Calculated properties

With MACE-MPA-0 (machine-learned potential), we obtain for PdAgZnAl [P4₂/mmc, #131] a conventional cell volume of 122.2 Å³ and a number of atoms in the cell of 8.

Calculations on Sr₂ZnSn₂OS₆ [P4̄2₁m, #113] with r²SCAN+D4 yield a conventional cell volume (24 atoms) of 591.4 Å³.